Computed values

EAM (force field) run on FeCo3Pd (Imm2, no. 44) finished: unit cell volume = 120.8 Å³, number of formula units Z = 2
DFT (PBE) run on PdIr3GeSi (Pmma) finished: unit cell volume = 174.8 Å³, number of formula units Z = 2
DFT (PBEsol) run on ScTiPd (P-62m, no. 189) finished: unit cell volume (9 atoms) = 163.4 Å³
DFT (r2SCAN) run on MgCd5HfO8 (Immm, no. 71) finished: unit cell volume = 398.6 Å³, number of atoms in the cell = 30